DFT results

compound & space group & method & result \\
\hline
BaCaZnIn & F$\bar{4}$3m & r²SCAN+rVV10 & unit cell volume (Z = 4) 500.0 Å³ \\
CsRbS$_{3}$ & Cmc2$_{1}$ & r²SCAN+rVV10 & volume of the unit cell 625.2 Å³; number of formula units Z 4 \\
CoMnF$_{6}$ & P312 & r²SCAN+U & unit cell volume 89.60 Å³; number of formula units Z 1 \\
Na$_{2}$CoPd$_{2}$O$_{6}$ & C2/m & r²SCAN+U & unit cell volume 258.5 Å³; number of formula units Z 2; volume per atom 11.75 Å³ \\
Al$_{13}$O$_{9}$ & Pmc2$_{1}$ & r²SCAN+rVV10 & conventional cell volume (44 atoms) 538.6 Å³ \\
TaVGeC & P$\bar{6}$m2 & r²SCAN & cell volume 103.9 Å³; number of atoms in the cell 8 \\
CoPtCu & P4mm & PBEsol & conventional cell volume (Z = 2) 74.45 Å³; volume per atom 12.41 Å³ \\
Ni$_{2}$AuIn & P4$_{2}$/mmc & PBEsol & unit cell volume 226.7 Å³; number of formula units Z 4; volume per atom 14.17 Å³ \\
Mg4TaN4 & C2 & r²SCAN & unit cell volume 851.0 Å³; number of atoms in the cell 72 \\
Na$_{16}$Al$_{8}$Ta$_{5}$Nb$_{3}$O$_{40}$ & P1 & r²SCAN & unit cell volume 863.3 Å³; number of atoms in the cell 72 \\
LaZn & Pm-3m & MACE-MPA-0 (machine-learned potential) & unit cell volume (Z = 1) 53.30 Å³; volume per atom 26.65 Å³ \\
MgCd$_{5}$S$_{2}$Te$_{4}$ & P3m1 & TM & cell volume V 370.0 Å³; number of atoms in the cell 12; volume per atom 30.84 Å³ \\